Compound	Space group	Functional	Result
Lu₂Ir₃Si₅	Ibam, orthorhombic	r2SCAN meta-GGA	hull distance 0.0 meV atom⁻¹; cohesive energy of the solid 6.32 eV atom⁻¹; total DOS at the Fermi energy 0.31 per eV per atom; bare Sommerfeld coefficient 7.2 mJ/(mol K²); mass per unit volume 10.99 g/cc; E_form (SOC) -0.977 eV atom⁻¹
Pa₇Te	Fm3̄m, cubic	r2SCAN meta-GGA	hull distance 0.0 meV atom⁻¹; cohesive energy of the solid 6.10 eV atom⁻¹; total DOS at the Fermi energy 1.48 per eV per atom; bare Sommerfeld coefficient 27.92 mJ/(mol K²); mass per unit volume 14.84 g/cc; E_form (SOC) -0.232 eV atom⁻¹
La₄PNSe₂	P2/m, monoclinic	r2SCAN+rVV10	hull distance 67 meV atom⁻¹; cohesive energy of the solid 5.80 eV atom⁻¹; total DOS at the Fermi energy 0.37 per eV per atom; bare Sommerfeld coefficient 6.96 mJ/(mol K²); mass per unit volume 6.19 g/cc
CaCu₅Al₂	Immm, orthorhombic	r2SCAN meta-GGA	hull distance 163 meV atom⁻¹; cohesive energy of the solid 3.68 eV atom⁻¹; total DOS at the Fermi energy 0.38 per eV per atom; bare Sommerfeld coefficient 7.12 mJ/(mol K²); mass per unit volume 5.47 g/cc
Rh₄Ir₅	I4/mmm, tetragonal	r2SCAN meta-GGA	hull distance 0.0 meV atom⁻¹; cohesive energy of the solid 6.40 eV atom⁻¹; total DOS at the Fermi energy 0.94 per eV per atom; bare Sommerfeld coefficient 19.89 mJ/(mol K²); mass per unit volume 18.13 g/cc; E_form (SOC) -0.042 eV atom⁻¹
Pt4Cu7Au	P-3m1	r2SCAN meta-GGA	hull distance 54 meV atom⁻¹; cohesive energy of the solid 4.55 eV atom⁻¹; total DOS at the Fermi energy 0.35 per eV per atom; bare Sommerfeld coefficient 10.1 mJ/(mol K²); mass per unit volume 14.56 g/cc; E_form (SOC) -0.101 eV atom⁻¹
Ca2LaNi8Pt	R-3m	r2SCAN meta-GGA	hull distance 7 meV atom⁻¹; cohesive energy of the solid 4.57 eV atom⁻¹; total DOS at the Fermi energy 0.60 per eV per atom; bare Sommerfeld coefficient 16.9 mJ/(mol K²); mass per unit volume 8.18 g/cc; E_form (SOC) -0.319 eV atom⁻¹
YRhAu₂	I4̄m2, tetragonal	r2SCAN meta-GGA	hull distance 45 meV atom⁻¹; cohesive energy of the solid 4.76 eV atom⁻¹; total DOS at the Fermi energy 0.36 per eV per atom; bare Sommerfeld coefficient 3.40 mJ/(mol K²); mass per unit volume 13.26 g/cc; E_form (SOC) -0.671 eV atom⁻¹
Hf4NiCuAs2	Pm	r2SCAN meta-GGA	hull distance 9 meV atom⁻¹; cohesive energy of the solid 5.74 eV atom⁻¹; total DOS at the Fermi energy 0.57 per eV per atom; bare Sommerfeld coefficient 10.72 mJ/(mol K²); mass per unit volume 11.89 g/cc; E_form (SOC) -0.776 eV atom⁻¹
BaCuIn3	I4mm	r2SCAN meta-GGA	hull distance 36 meV atom⁻¹; cohesive energy of the solid 3.04 eV atom⁻¹; total DOS at the Fermi energy 0.40 per eV per atom; bare Sommerfeld coefficient 4.70 mJ/(mol K²); mass per unit volume 6.86 g/cc
VRhPd2	Pmmn	r2SCAN meta-GGA	hull distance 60 meV atom⁻¹; cohesive energy of the solid 4.84 eV atom⁻¹; total DOS at the Fermi energy 0.57 per eV per atom; bare Sommerfeld coefficient 5.32 mJ/(mol K²); mass per unit volume 10.83 g/cc
Ba₂Zn₃In₄Sn	P4̄m2, tetragonal	r2SCAN meta-GGA	hull distance 55 meV atom⁻¹; cohesive energy of the solid 2.56 eV atom⁻¹; total DOS at the Fermi energy 0.37 per eV per atom; bare Sommerfeld coefficient 8.8 mJ/(mol K²); mass per unit volume 6.53 g/cc; E_form (SOC) -0.424 eV atom⁻¹
La₂MnPt₇P₃	I4̄m2, tetragonal	r2SCAN meta-GGA	hull distance 0.0 meV atom⁻¹; cohesive energy of the solid 5.78 eV atom⁻¹; total DOS at the Fermi energy 0.40 per eV per atom; bare Sommerfeld coefficient 12.1 mJ/(mol K²); mass per unit volume 12.95 g/cc; E_form (SOC) -1.056 eV atom⁻¹
HfCuZn	Immm, orthorhombic	r2SCAN meta-GGA	hull distance 68 meV atom⁻¹; cohesive energy of the solid 4.10 eV atom⁻¹; total DOS at the Fermi energy 0.70 per eV per atom; bare Sommerfeld coefficient 4.95 mJ/(mol K²); mass per unit volume 10.88 g/cc; E_form (SOC) -0.187 eV atom⁻¹
Sc₃TlB	Pm3̄m, cubic	r2SCAN meta-GGA	hull distance 70 meV atom⁻¹; cohesive energy of the solid 4.51 eV atom⁻¹; total DOS at the Fermi energy 0.78 per eV per atom; bare Sommerfeld coefficient 9.15 mJ/(mol K²); mass per unit volume 5.69 g/cc; E_form (SOC) -0.461 eV atom⁻¹
La2Ir4ZnSn3	P-4m2	r2SCAN meta-GGA	hull distance 30 meV atom⁻¹; cohesive energy of the solid 5.39 eV atom⁻¹; total DOS at the Fermi energy 0.64 per eV per atom; bare Sommerfeld coefficient 15.1 mJ/(mol K²); mass per unit volume 11.49 g/cc; E_form (SOC) -0.619 eV atom⁻¹